First-principles data

GGA-PBE gives orthorhombic ZrMnGe (Pnma) a unit-cell volume (12 atoms) of 199.6 Å³.
r2SCAN+U predicts that triclinic EuAg7Mn7InF48 (P1) has a unit-cell volume of 844.8 Å³ and a number of formula units Z of 1.
HSE gives orthorhombic HfMoVN3 (Imm2) a unit-cell volume of 121.9 Å³ and a number of formula units Z of 2.
PET-OMAD-S+D3(BJ) (machine-learned potential) gives triclinic BiSbSe4 (P-1) a unit-cell volume (12 atoms) of 306.0 Å³ and a volume per atom of 25.50 Å³.
r²SCAN predicts that trigonal AlGaN2 (P-3m1) has a unit-cell volume of 105.8 Å³ and a number of formula units Z of 3.
r²SCAN predicts that tetragonal La2Ir3PtSb4 (P-4m2) has a unit-cell volume of 221.8 Å³ and a number of atoms in the cell of 10.
OFR2 predicts that trigonal Ca2Au2AsP (P3m1) (remark: doubtful) has a unit-cell volume of 126.8 Å³ and a number of formula units Z of 1.
r2SCANh gives L12 HfRh3 a unit-cell volume of 59.48 Å³ and a number of atoms in the cell of 4.